Simulation summary

r2SCAN gives a (213̄1)-oriented beta-V₂N surface a workfunction of 3.80 eV. r2SCAN predicts that a (101̄1)-oriented SrAg₂Al₃ surface (space group P6/mmm) (top layer half a plane of Ag, then Al) has a workfunction of 4.24 eV. r2SCAN gives a (001)-oriented LaCu₂Ge₂ surface (space group I4/mmm) (top layer half a plane of La, then Ge) a workfunction of 2.58 eV. r2SCAN predicts that the (103) surface of Ba3Sc2O7 (space group I4/mmm) (ending in half a plane of Ba over O) has a workfunction of 4.73 eV.